Simulation summary

We ran r2SCAN on Cr₂Ni₉Al (#123) and found that its Cr 3d contribution to N(E_F) in states per eV per Cr atom is 1.26, its Ni 3d contribution to N(E_F) in states per eV per Ni atom is 0.95 and its Al 3p contribution to N(E_F) in states per eV per Al atom is 0.11.
We ran r2SCAN on Pd₆Ga₂Al (#136) and found that its Pd 4d contribution to N(E_F) in states per eV per Pd atom is 0.22, its Ga 4s contribution to N(E_F) in states per eV per Ga atom is 0.052, its Ga 4p contribution to N(E_F) in states per eV per Ga atom is 0.34 and its Al 3p contribution to N(E_F) in states per eV per Al atom is 0.25.
We ran r2SCAN on HfTi₆Sn₆ (#191) and found that its Hf 5d contribution to N(E_F) in states per eV per Hf atom is 0.79, its Ti 3d contribution to N(E_F) in states per eV per Ti atom is 0.70, its Sn 5s contribution to N(E_F) in states per eV per Sn atom is 0.014 and its Sn 5p contribution to N(E_F) in states per eV per Sn atom is 0.14.
When SrPd₂InGa (#129) is calculated with r2SCAN, the Sr 4d contribution to N(E_F) in states per eV per Sr atom is 0.41, the Pd 4d contribution to N(E_F) in states per eV per Pd atom is 0.24, the In 5s contribution to N(E_F) in states per eV per In atom is 0.067, the In 5p contribution to N(E_F) in states per eV per In atom is 0.64, the Ga 4s contribution to N(E_F) in states per eV per Ga atom is 0.085 and the Ga 4p contribution to N(E_F) in states per eV per Ga atom is 0.51.
When Ag₂FeO₄ (#70) is calculated with r2SCAN+U, the Ag 4d contribution to N(E_F) in states per eV per Ag atom is 0.25, the Fe 3d contribution to N(E_F) in states per eV per Fe atom is 0.15 and the O 2p contribution to N(E_F) in states per eV per O atom is 0.18.
We ran r2SCAN on Sc3Zn2Al (Cmmm) and found that its Sc 3d contribution to N(E_F) in states per eV per Sc atom is 1.29, its Zn 3d contribution to N(E_F) in states per eV per Zn atom is 0.029 and its Al 3p contribution to N(E_F) in states per eV per Al atom is 0.24.
We ran r2SCAN+rVV10 on Ra₃PI₂ (#12) and found that its Ra 6d contribution to N(E_F) in states per eV per Ra atom is 0.75, its P 3p contribution to N(E_F) in states per eV per P atom is 0.064 and its I 5p contribution to N(E_F) in states per eV per I atom is 0.034.
We ran r2SCAN on YNiAs₂ (#129) and found that its Y 4d contribution to N(E_F) in states per eV per Y atom is 0.63, its Ni 3d contribution to N(E_F) in states per eV per Ni atom is 1.35, its As 4s contribution to N(E_F) in states per eV per As atom is 0.030 and its As 4p contribution to N(E_F) in states per eV per As atom is 0.48.